Computed values

Compound  Space group  Theory  Electric field gradient (EFG) V_zz at aluminum nuclei [×10²¹ V/m²]  η_Q(Al)  Al NQCC (absolute value) [MHz]  Position of the highest-frequency peak in the aluminum NQR spectrum [MHz]
Sc5Ru6Al  Immm, no. 71  DFT-r2SCAN  -0.34  0.54  1.20  0.343